First-principles data

According to r2SCAN meta-GGA, monoclinic Rb3FeO3 (rubidium iron oxide) [C2/m, no. 12] has a cell volume of 560.6 Å³, a number of atoms in the cell of 28 and a volume per atom of 20.02 Å³.
According to PET-OMat-S (machine-learned potential), hexagonal CdHg intermetallic [P-6m2, no. 187] has a volume of the unit cell (2 atoms) of 49.51 Å³ and a volume per atom of 24.76 Å³.
According to r2SCAN meta-GGA, orthorhombic Y2InAl2 intermetallic [Cmmm, no. 65] has a unit cell volume (Z = 2) of 230.8 Å³ and a volume per atom of 23.08 Å³.
According to r2SCAN meta-GGA, tetragonal Rb3Ca2H7 (rubidium calcium hydride) [I4/mmm, no. 139] has a unit cell volume of 481.2 Å³ and a number of atoms in the cell of 24.
According to r2SCAN+rVV10, Sc5Fe [P-1] has a unit-cell volume (6 atoms) of 128.4 Å³.
According to r2SCAN0, cubic perovskite TlMnCl3 has a unit cell volume (5 atoms) of 126.9 Å³.
According to r2SCAN+rVV10, orthorhombic VSi2 (vanadium silicide) [Fddd, no. 70] has a conventional cell volume (Z = 8) of 299.3 Å³.
According to r2SCAN meta-GGA, triclinic Ag16Cu8IrP7Se32 [P1, no. 1] has a volume of the conventional unit cell of 1470 Å³ and a number of formula units Z of 1.
At the r2SCAN meta-GGA level, hexagonal CuCNS [P6_3mc, no. 186] shows a volume of the conventional unit cell (Z = 2) of 135.5 Å³.
According to DFT (PBEsol), monoclinic CoGe has a cell volume of 206.2 Å³, a number of formula units Z of 8 and a volume per atom of 12.89 Å³.
At the r2SCAN+rVV10 level, orthorhombic BiAlO4 (bismuth aluminum oxide) [Cmmm, no. 65] shows a unit-cell volume (12 atoms) of 133.0 Å³.
At the EAM (force field) level, B2 TiAl [Pm-3m] shows a cell volume V (2 atoms) of 35.23 Å³.
According to r2SCAN meta-GGA, triclinic Ru2Co3Ni5Ag6 intermetallic [P1, no. 1] (remark: doubtful) has a cell volume of 218.7 Å³ and a number of formula units Z of 1.
At the MACE-MPA-0 (machine-learned potential) level, orthorhombic Cu7PtIn intermetallic [Imm2, no. 44] shows a cell volume V (18 atoms) of 243.2 Å³ and a volume per atom of 13.51 Å³.
At the DFT (PBEsol) level, orthorhombic Ga2Al2SbAs3 [Amm2, no. 38] shows a unit-cell volume of 387.8 Å³ and a number of atoms in the cell of 16.
At the DFT (PBE) level, 3C-SiC shows a cell volume V of 85.08 Å³ and a number of formula units Z of 4.